First-principles data

Formula  Space group  System  Theory  Result
ε-InAu3  -  non-spin-polarized  DFT (PBE)  elastic shear modulus 18 GPa; Young's modulus E 51 GPa
Cd2Mg4Ba3As6  P31m  -  HSE06 hybrid DFT  calculated minimum direct band gap 1.60 eV
OsTc2C  P-6m2  -  DFT (PBEsol)  ωln including spin–orbit interaction 30.1 meV; clean-limit London penetration depth with spin-orbit coupling 36 nm; intrinsic coherence length ξ0 (SOC included) 1816 nm; twice the first moment of the Eliashberg function α²F(ω) with SOC 622 meV²
Cu3Te  R-3m  -  rev-vdW-DF2  mass per unit volume 7.92 g cm⁻³; total DOS at the Fermi energy 0.411 per eV per atom
BaLi4P2  R-3m  -  Boltzmann equation in r2SCAN  average lattice thermal conductivity at 300 K from the Boltzmann transport equation with r2SCAN 3.13 W/mK
sudburyite (PdSb)  -  -  PET-OMAD-S (machine-learned potential)  isotropic shear modulus μ (Hill approximation) 28.88 GPa; Hill Young's modulus EH 79.78 GPa; elastic stiffness coefficient c11 139.0 GPa; elastic stiffness coefficient c12 102.2 GPa; elastic stiffness coefficient c13 90.38 GPa; elastic stiffness coefficient c33 164.9 GPa
AlGaN2  P3m1  +2% equibiaxial strain in (11-20), other strain components zero  HSE06@PBE  calculated E_gap 3.75 eV
PdNiTl2F6  P4/mmm  -  r2SCAN+U  mass per unit volume 7.70 g cm⁻³; energy relative to the most stable decomposition products 9 meV atom⁻¹
TaAgNa2Te4  P-42m  -  HSE06 hybrid DFT  calculated E_gap 2.17 eV
FeRbBrCl2  I4/mcm  -  r2SCAN meta-GGA  maximum magnetic moment on an individual atom 3.44 μ_B; magnetisation μ0M 0.00 T; magnetic energy difference ΔE = E_other − EFM (lowest-energy other order) -94.6 meV per magnetic atom
CaGeTe2  R-3m  -  r2SCAN meta-GGA  low-frequency dielectric constant 95.2
B1 YSe  -  +1% isotropic strain within the (001) plane  r2SCAN meta-GGA  (ρλ)_ab 10.96 10⁻¹⁶ Ω m²; ρλ along the c-axis 10.67 10⁻¹⁶ Ω m²; total energy per atom referenced to zero strain 3.352 meV atom⁻¹; direction-averaged in-plane stress σip (positive for tension) 2.131 GPa